| Formula | Space group | Functional | Remark | Result |
|---|---|---|---|---|
| SmSe2S | Cmcm | r²SCAN+rVV10 | 4f moments left out | net moment per formula unit 0.00 μB |
| L10 CoPt | - | r2SCAN | - | net moment per formula unit 2.41 μB |
| Na4Fe3SbO8 | P43212 | r²SCAN+U | - | total magnetic moment per formula unit 0.00 μ_B |
| CuAlCr2Se6 | R3 | PBE | another spin order may be lower | total spin moment per formula unit 4.67 μB |
| La2RhPt3P4 | P-4m2 | r2SCAN | - | total magnetic moment 0.00 μB/formula unit |
| MgW3O8 | C2/m | r²SCAN+U | - | net magnetic moment 4.00 μB per formula unit |
| Zn4PS2I | I-4 | HSE06 | - | net moment per formula unit 0.00 μB |
| Fe3Co3Ni4 | P3m1 | LDA | another spin order may be lower | total spin moment 12.84 μB/formula unit |